crystal	space group	functional	result
Pb6HgZnSe8	P2/m	GFN1-xTB (tight binding)	conventional cell volume 401.3 Å³; number of formula units Z 1
KLiHgTe2	I-4m2	HSE06	cell volume V 314.6 Å³; number of formula units Z 2; volume per atom 31.46 Å³